crystal; theory; remark; result
CaO (100) [Fm-3m]/Sm2O2S (0001) [P-3m1] stack; r2SCAN+rVV10; -; "work of interfacial separation 1.02 J m⁻²; minimum distance across the interface d_min 2.33 angstrom; interface dipole barrier -1.13 eV"
Li (100) [Im-3m]/TiAl3 (001) [I4/mmm] stack; r2SCAN+rVV10; -; "work of interfacial separation 2.01 J m⁻²; minimum distance across the interface d_min 2.70 angstrom; contact potential difference -1.15 eV"
BaTiO3 (100) [P4mm]/ZnSb (100) [Pbca] stack; r2SCAN+rVV10; -; "work of interfacial separation 0.372 J m⁻²; minimum distance across the interface d_min 3.01 angstrom; interface dipole barrier 0.534 eV"
P-4m2 AlGaAs2(100) [zincblende (110)] on P-4m2 AlInAs2(112) [zincblende (110)], fit 3; r2SCAN+rVV10; -; "work of separation (WoS) 1.80 J m⁻²; closest atomic contact across the interface 2.45 angstrom; interface dipole potential step 0.05 eV"
V2C (010) [Pbcn]/BN (0001) [P63/mmc] stack; r2SCAN+rVV10; this method failed a lab check: work of separation; work of interfacial separation 1.05 J m⁻²
AgLaOS (001) [P4/nmm]/LaSeF (10-14) [P63/mmc] stack, fit 3; r2SCAN+rVV10; -; "work of interfacial separation 1.05 J m⁻²; minimum distance across the interface d_min 2.25 angstrom; interface dipole barrier -0.457 eV"
Ta4AlC3 (0001) [P63/mmc]/Sb (0001) [R-3m] stack; r2SCAN+rVV10; -; "work of interfacial separation 1.87 J m⁻²; minimum distance across the interface d_min 2.74 angstrom; contact potential difference 0.681 eV"
Os (10-10) [P63/mmc]/RuO2 (101) [P42/mnm] stack; r2SCAN+rVV10; -; "work of interfacial separation 3.53 J m⁻²; minimum distance across the interface d_min 1.91 angstrom; contact potential difference -0.20 eV"
Ru (10-10) [P63/mmc]/GaP (100) [F-43m] stack; r2SCAN+rVV10; this method failed a lab check: work of separation; work of interfacial separation 3.43 J m⁻²
WO3 (001) [P4/nmm]/SbI3 (10-11) [R-3] stack; r2SCAN+rVV10; -; "work of interfacial separation 0.179 J m⁻²; minimum distance across the interface d_min 2.72 angstrom; interface dipole barrier 0.481 eV"
Pm-3m ScRh3(111) on P63/mmc Nb4AlC3(0001); r2SCAN+rVV10; -; "work of interfacial separation 4.78 J m⁻²; minimum distance across the interface d_min 2.52 angstrom; contact potential difference -0.24 eV"
FeP2 (001) [Pnnm]/CaPtF6 (01-12) [R-3] stack; r2SCAN+rVV10; -; "work of interfacial separation 0.76 J m⁻²; minimum distance across the interface d_min 1.93 angstrom; interface dipole barrier -0.94 eV"
interface between Au (111) and TiN (110); r2SCAN+rVV10; -; "work of separation (WoS) 2.32 J m⁻²; Wad (capped at 2γ_metal) 2.32 J m⁻²; wetting angle θ 26.0 degrees; interfacial distance 2.40 angstrom"
InSe (0001) [P63/mmc]/Al2O3 (0001) [R-3c] stack; r2SCAN+rVV10; -; "work of interfacial separation 0.371 J m⁻²; minimum distance across the interface d_min 2.79 angstrom; interface dipole barrier -0.295 eV"
K(110) on NbB(111) (CrB structure); r2SCAN+rVV10; -; "work of separation (WoS) 1.02 J m⁻²; Wad (capped at 2γ_metal) 0.26 J m⁻²; wetting angle θ 0 degrees; interfacial distance 2.62 angstrom"
ScS (100) [Fm-3m]/VN (100) [Fm-3m] stack; r2SCAN+rVV10; -; "work of interfacial separation 1.19 J m⁻²; minimum distance across the interface d_min 2.16 angstrom; contact potential difference -0.966 eV"
CaSO4 (010) [Cmcm]/LaVO4 (001) [P21/c] stack; r2SCAN+rVV10; -; "work of interfacial separation 0.819 J m⁻²; minimum distance across the interface d_min 2.31 angstrom; interface dipole barrier -0.271 eV"
Pm-3m LaZn(110) on Fm-3m TiN(100), fit 2; r2SCAN+rVV10; -; "work of interfacial separation 1.66 J m⁻²; minimum distance across the interface d_min 2.11 angstrom; contact potential difference 0.285 eV"
MoO2 (100) [P42/mnm]/SrTiO3 (100) [Pm-3m] stack; r2SCAN+rVV10; this method failed a lab check: work of separation; work of interfacial separation 1.07 J m⁻²
R3m InSe(0001) on F-43m InP(111)B; r2SCAN+rVV10; -; "work of interfacial separation 0.257 J m⁻²; minimum distance across the interface d_min 3.57 angstrom; interface dipole barrier -0.170 eV"
P-31m BaSb2O6(10-12) on I41/a AgTcO4(001); r2SCAN+rVV10; -; "work of interfacial separation 0.832 J m⁻²; minimum distance across the interface d_min 2.14 angstrom; interface dipole barrier 0.299 eV"
Ba5Ta4O15 (0001) [P-3m1]/ScAl3C3 (0001) [P63/mmc] stack; r2SCAN+rVV10; -; "work of interfacial separation 1.72 J m⁻²; minimum distance across the interface d_min 2.08 angstrom; interface dipole barrier -0.35 eV"
WSe2 (0001) [P63/mmc]/Bi2Te3 (0001) [R-3m] stack; r2SCAN+rVV10; -; "work of interfacial separation 0.26 J m⁻²; minimum distance across the interface d_min 3.64 angstrom; interface dipole barrier 0.00 eV"
Ta4AlC3 (0001) [P63/mmc]/ThNi2 (10-11) [P6/mmm] stack; r2SCAN+rVV10; -; "work of interfacial separation 3.90 J m⁻²; minimum distance across the interface d_min 2.53 angstrom; contact potential difference 1.55 eV"
BaCu4S3 (011) [Cmcm]/Ge (110) [Fd-3m] stack; r2SCAN+rVV10; -; "work of interfacial separation 1.17 J m⁻²; minimum distance across the interface d_min 2.28 angstrom; interface dipole barrier -0.772 eV"
Ni2Si (101) [Pnma]/AlP (110) [F-43m] stack; r2SCAN+rVV10; this method failed a lab check: work of separation; work of interfacial separation 2.18 J m⁻²
CaTe (100) [Fm-3m]/Ar (100) [Fm-3m] stack, fit 2; r2SCAN+rVV10; -; "work of interfacial separation 0.104 J m⁻²; minimum distance across the interface d_min 3.31 angstrom; interface dipole barrier 0.375 eV"
LiF (100) [Fm-3m]/BaHfN2 (001) [P4/nmm] stack; r2SCAN+rVV10; -; "work of interfacial separation 0.542 J m⁻²; minimum distance across the interface d_min 2.17 angstrom; interface dipole barrier 1.03 eV"
NdRhO3 (001) [Pnma]/Er2O2Se (01-11) [P-3m1] stack; r2SCAN+rVV10; -; "work of interfacial separation 1.21 J m⁻²; minimum distance across the interface d_min 2.23 angstrom; interface dipole barrier -0.39 eV"
R-3m YOF(0001) on Fm-3m GeTe(111); r2SCAN+rVV10; -; "work of interfacial separation 0.21 J m⁻²; minimum distance across the interface d_min 2.80 angstrom; interface dipole barrier -0.09 eV"
CdS (10-10) [P63mc]/BaTe3 (100) [P-421m] stack; r2SCAN+rVV10; -; "work of interfacial separation 0.314 J m⁻²; minimum distance across the interface d_min 2.79 angstrom; interface dipole barrier 0.273 eV"
Lu2Ti2O7 (110) [Fd-3m]/Ge (110) [Fd-3m] stack; r2SCAN+rVV10; -; "work of interfacial separation 0.856 J m⁻²; minimum distance across the interface d_min 1.94 angstrom; interface dipole barrier -1.21 eV"